DFT results

PBE0, of the electrons alone, at long wavelengths predicts that Sr8Zr3TiGe4O24 (Pm-3m) has a birefringence of 0.000 and a refractive index n of 2.001.
r2SCAN, of the electrons alone, at long wavelengths gives SrZrGeO5 (C2/c) a birefringence of 0.084 and a refractive index n of 1.898.